Calculated properties

orthorhombic Y3Cu3Zn8 (Immm, No. 71) was studied in r2SCAN meta-GGA, where its plasma energy ħω_p equals 3.66 eV, its square root of the mean-square Fermi velocity equals 3.97 ×10⁵ m/s, its ρ·λ equals 16.6 ×10⁻¹⁶ Ω m², its smallest principal plasma frequency equals 3.23 eV, its ħω_p (max) equals 4.17 eV and its resistivity–mean free path product along the best axis equals 13.7 ×10⁻¹⁶ Ω m².
Within r2SCAN meta-GGA, tetragonal Ag6CuSe4 (I-42m, No. 121) is found to have a plasma energy ħω_p of 3.05 eV, a square root of the mean-square Fermi velocity of 4.91 ×10⁵ m/s, a ρ·λ of 28.3 ×10⁻¹⁶ Ω m², a smallest principal plasma frequency of 0.81 eV, a ħω_p (max) of 3.70 eV and a resistivity–mean free path product along the best axis of 19.5 ×10⁻¹⁶ Ω m².
Within r2SCAN meta-GGA, orthorhombic Ca2Pt8Si (Amm2, No. 38) is found to have a plasma energy ħω_p of 3.64 eV, a square root of the mean-square Fermi velocity of 4.64 ×10⁵ m/s, a ρ·λ of 18.4 ×10⁻¹⁶ Ω m², a smallest principal plasma frequency of 2.96 eV, a ħω_p (max) of 4.38 eV and a resistivity–mean free path product along the best axis of 13.5 ×10⁻¹⁶ Ω m².
Within r2SCAN meta-GGA, monoclinic Ti5WC6 (C2/m, No. 12) is found to have a plasma energy ħω_p of 4.78 eV, a square root of the mean-square Fermi velocity of 5.55 ×10⁵ m/s, a ρ·λ of 12.5 ×10⁻¹⁶ Ω m², a smallest principal plasma frequency of 4.48 eV, a ħω_p (max) of 5.08 eV and a resistivity–mean free path product along the best axis of 11.2 ×10⁻¹⁶ Ω m².
tetragonal Zr9Ni11 (I4/m, No. 87) was studied in r2SCAN meta-GGA, where its plasma energy ħω_p equals 2.16 eV, its square root of the mean-square Fermi velocity equals 2.28 ×10⁵ m/s, its ρ·λ equals 25.7 ×10⁻¹⁶ Ω m², its smallest principal plasma frequency equals 2.10 eV, its ħω_p (max) equals 2.19 eV and its resistivity–mean free path product along the best axis equals 25.3 ×10⁻¹⁶ Ω m².
tetragonal Ca2Ir3ZnGa4 (P-4m2, No. 115) was studied in r2SCAN meta-GGA, where its plasma energy ħω_p equals 4.15 eV, its square root of the mean-square Fermi velocity equals 5.12 ×10⁵ m/s, its ρ·λ equals 15.3 ×10⁻¹⁶ Ω m², its smallest principal plasma frequency equals 2.94 eV, its ħω_p (max) equals 4.64 eV and its resistivity–mean free path product along the best axis equals 12.6 ×10⁻¹⁶ Ω m².
cubic Ti2TaMo (F-43m, No. 216) was studied in r2SCAN meta-GGA, where its plasma energy ħω_p equals 6.16 eV, its square root of the mean-square Fermi velocity equals 4.99 ×10⁵ m/s, its ρ·λ equals 6.78 ×10⁻¹⁶ Ω m² and its spin polarization of the current equals 32 %.
NiAl3 (Cmcm) was studied in r2SCAN meta-GGA, where its plasma energy ħω_p equals 5.79 eV, its square root of the mean-square Fermi velocity equals 7.88 ×10⁵ m/s, its ρ·λ equals 12.7 ×10⁻¹⁶ Ω m², its smallest principal plasma frequency equals 4.94 eV, its ħω_p (max) equals 6.19 eV and its resistivity–mean free path product along the best axis equals 10.7 ×10⁻¹⁶ Ω m².
Within r2SCAN meta-GGA, monoclinic Au4GaSn (C2/m, No. 12) is found to have a plasma energy ħω_p of 7.12 eV, a square root of the mean-square Fermi velocity of 11.2 ×10⁵ m/s, a ρ·λ of 11.4 ×10⁻¹⁶ Ω m², a smallest principal plasma frequency of 6.49 eV, a ħω_p (max) of 7.47 eV and a resistivity–mean free path product along the best axis of 10.5 ×10⁻¹⁶ Ω m².
Within r2SCAN meta-GGA, orthorhombic LaYPdZn (Amm2, No. 38) is found to have a plasma energy ħω_p of 3.50 eV, a square root of the mean-square Fermi velocity of 3.46 ×10⁵ m/s, a ρ·λ of 15.0 ×10⁻¹⁶ Ω m², a smallest principal plasma frequency of 3.07 eV, a ħω_p (max) of 4.14 eV and a resistivity–mean free path product along the best axis of 11.5 ×10⁻¹⁶ Ω m².
hexagonal iron diboride (P6_3/mmc, No. 194) was studied in r2SCAN meta-GGA, where its plasma energy ħω_p equals 2.51 eV, its square root of the mean-square Fermi velocity equals 2.62 ×10⁵ m/s, its ρ·λ equals 22.1 ×10⁻¹⁶ Ω m², its smallest principal plasma frequency equals 1.98 eV, its ħω_p (max) equals 3.32 eV and its resistivity–mean free path product along the best axis equals 13.8 ×10⁻¹⁶ Ω m².
Within r2SCAN meta-GGA, cubic PrOs4P12 (Im-3, No. 204) is found to have a plasma energy ħω_p of 1.69 eV, a square root of the mean-square Fermi velocity of 2.40 ×10⁵ m/s and a ρ·λ of 45.4 ×10⁻¹⁶ Ω m².
orthorhombic Nb12RhAu3 (Pmmm, No. 47) was studied in r2SCAN meta-GGA, where its plasma energy ħω_p equals 2.66 eV, its square root of the mean-square Fermi velocity equals 1.86 ×10⁵ m/s, its ρ·λ equals 14.8 ×10⁻¹⁶ Ω m², its smallest principal plasma frequency equals 2.57 eV, its ħω_p (max) equals 2.72 eV and its resistivity–mean free path product along the best axis equals 14.5 ×10⁻¹⁶ Ω m².
Within r2SCAN meta-GGA, rhombohedral Sr3Pt8In (R3m, No. 160) is found to have a plasma energy ħω_p of 3.50 eV, a square root of the mean-square Fermi velocity of 5.04 ×10⁵ m/s, a ρ·λ of 21.9 ×10⁻¹⁶ Ω m², a smallest principal plasma frequency of 3.28 eV, a ħω_p (max) of 3.61 eV and a resistivity–mean free path product along the best axis of 20.1 ×10⁻¹⁶ Ω m².
monoclinic La6Ge2PN (P2_1/c, No. 14) was studied in r2SCAN+rVV10, where its plasma energy ħω_p equals 1.07 eV, its square root of the mean-square Fermi velocity equals 1.71 ×10⁵ m/s, its ρ·λ equals 80.8 ×10⁻¹⁶ Ω m², its smallest principal plasma frequency equals 0.89 eV, its ħω_p (max) equals 1.16 eV and its resistivity–mean free path product along the best axis equals 70.5 ×10⁻¹⁶ Ω m².
orthorhombic Ti4Cr3Mn5 (Amm2, No. 38) was studied in r2SCAN meta-GGA, where its plasma energy ħω_p equals 1.50 eV, its square root of the mean-square Fermi velocity equals 1.38 ×10⁵ m/s, its ρ·λ equals 32.5 ×10⁻¹⁶ Ω m², its smallest principal plasma frequency equals 1.19 eV, its ħω_p (max) equals 1.77 eV and its resistivity–mean free path product along the best axis equals 24.8 ×10⁻¹⁶ Ω m².